Computed values

tetragonal Sn2AuPdLa [P4/nmm, #129] by r2SCAN => total magnetic moment 0.00 μB/formula unit